S2Si (space group P21/c) / r²SCAN+rVV10 / modulus of rigidity (G) 9.3 GPa / modulus of elasticity in tension 23.5 GPa / Poisson ratio 0.26 / volumetric mass density 2.18 g/cm3 / K 15.3 GPa / A^U 4.4 [experiment: S2Si (Ibam): density 2020 kg/m³ (298 K)]
Cu2K3O4 (space group Cmcm), at 300 K / DFT (r2SCAN) / median phonon MFP for thermal transport 8.3 nm / median group velocity of heat-carrying phonons 2.6 km/s / median lifetime of heat-carrying phonons 3.4 ps
Sr2PdCu (space group P21/m) / DFT (r2SCAN) / mean net atomic charge of Sr from Bader analysis 1.27 e / mean net atomic charge of Pd from Bader analysis -1.56 e / mean net atomic charge of Cu from Bader analysis -0.98 e
CsCl-type HRb / r²SCAN shifted to the HSE06 gap / E_onset (direct absorption, α = 10/μm) 4.44 eV / absorption coefficient at 589 nm from direct transitions 0.00 per μm / maximum theoretical PV efficiency for a 0.5-micrometer-thick absorber (direct absorption only) 0.0 %
orthorhombic Ta3I7(001)/tetragonal HgCdTe2(001) [zincblende (100)] interface / r²SCAN+rVV10 with HSE06 band edges / VBO (Ta3I7 relative to HgCdTe2) -0.79 eV / CBO (Ta3I7 relative to HgCdTe2) 0.02 eV
Ag2Al2S3Te (space group C2), F dopant on a S site, site 4c at 0.25 0.29 0.7, in the growth that favours it most / r²SCAN with HSE06 band edges / defect formation energy of the +1 charge state for EF at the valence band edge 0.00 eV / defect formation energy of the -1 charge state for EF at the valence band edge 3.88 eV
C12H10CuN12 (space group P-1), -1.5% biaxial strain in the (001) plane / HSE06+D3(BJ) / computed band gap 3.75 eV
AcCoSn2 (space group Cmcm) / DFT (r2SCAN) / electric field gradient (EFG) Vzz at actinium nuclei 7.56 ×10²¹ V/m² / η of the EFG at Ac 0.94 / electric field gradient (EFG) Vzz at cobalt nuclei 0.51 ×10²¹ V/m² / η of the EFG at Co 0.40 / Co NQCC (absolute value) 5.15 MHz / highest NQR transition frequency for Co 1.09 MHz
Bi2MgO6 (space group Cmmm) / MACE-MPA-0 (machine-learned potential) / Hill shear modulus 51.14 GPa / E_Hill 133.5 GPa / configurational energy (P42/mnm ordering taken as zero) 45.40 meV per atom / Poisson's ratio from the Hill-averaged bulk and shear moduli 0.305 / polycrystalline longitudinal elastic wave velocity vl 4.995 km/s / polycrystalline transverse sound velocity 2.645 km/s
AgIn2Ni (space group P-6m2) / DFT-PBEsol / E_f 0.05 eV atom⁻¹
HfTe5 (space group Cmcm) / r²SCAN with spin–orbit coupling (remark: The undoped crystal's own electrons and holes change the coefficient by 10 μV/K or more up to 10¹⁹ per cm³ at 300 K, up to 10²⁰ at 600 K and up to 10²⁰ at 900 K, and the second set's often at heavier doping and lower temperature too. Those values, of which some even have their sign reversed, hang on the gap, and on giving electrons and holes the same relaxation time. r2SCAN can close a real gap. HSE06 gives these bands a gap of 0.06 eV) / intrinsic Seebeck coefficient along the c axis at 300 K -133 μV K⁻¹ / intrinsic Seebeck coefficient along the c axis at 600 K -140 μV K⁻¹ / intrinsic Seebeck coefficient along the c axis at 900 K -125 μV K⁻¹
AgAu7Ga3 (space group C2/m) / DFT (r2SCAN) / hyperbolic spectral bandwidth Δ(ħω) 0.00 eV / interband ε2 averaged over 800–2500 nm 54
ClGeH3 (space group Cmc21), at 6 GPa / HSE06+D3 / mean atomic volume 12.1 Å³ per atom
Ca4F5N (space group Immm) / DFT (r2SCAN) / per-axis rms displacement of Ca atoms from equilibrium at 298 K 0.083 angstrom / per-axis rms displacement of N atoms from equilibrium at 298 K 0.082 angstrom / per-axis rms displacement of F atoms from equilibrium at 298 K 0.107 angstrom
65B2O3·35Al2O3 glass / r²SCAN+rVV10 (remark: a learned potential made the glass; this method failed its lab check; its conductivities tend to be low) / vibrational thermal conductivity at 600 K in the Allen–Feldman model 0.938 W/mK
Na2NiSi4O10 (space group P-1) / r²SCAN+U / electric field gradient (EFG) Vzz at nickel nuclei 8.58 ×10²¹ V/m² / η of the EFG at Ni 0.16 / Ni NQCC (absolute value) 33.6 MHz / highest NQR transition frequency for Ni 16.9 MHz
VW3 (space group Fm-3m) / DFT-PBEsol / volumetric mass density 16.69 g/cm3 / ΔE vs. competing phases -1 meV per atom / N(EF) 0.43 per eV per atom
Cu2SrZn (space group R-3m) / DFT (r2SCAN) / PDOS(EF) of strontium 4d orbitals per eV per atom of Sr 0.54 / PDOS(EF) of copper 3d orbitals per eV per atom of Cu 0.078 / PDOS(EF) of zinc 3d orbitals per eV per atom of Zn 0.009
LaAgAlTaO6 (space group P4/nmm) / DFT (r2SCAN) / E_f -2.94 eV atom⁻¹
cubic Laves phase LaMg2 / DFT (r2SCAN) / interband ε2 averaged over 800–2500 nm 50
Fm-3m HfN(100) on I-42d AgInTe2(001) / r²SCAN+rVV10 (remark: this method failed a lab check: work of separation) / work of separation W_sep 1.32 J m⁻²
AuBa2InO4 (space group P4/mmm) / DFT (r2SCAN) / clamped-ion dielectric permittivity ε(∞) 4.43 / ε_ionic 14.9 / real part of the refractive index 2.10 / birefringence 0.138 / below-gap reflectance 0.127 / electronic polarizability 18.8 Å³ per formula unit
CdAsI (space group P21/m), -3% biaxial strain in the (001) plane / rev-vdW-DF2 / density of states within about 0.2 eV of the Fermi energy 0.173 states/eV per atom
SnAu (space group Pm-3m) / RPA@r²SCAN (remark: doubtful: it includes the strain energy of another functional's geometry) / E_f 0.01 eV atom⁻¹ [experiment: SnAu (nickel arsenide structure, P63/mmc): formation enthalpy -31 kJ/mol]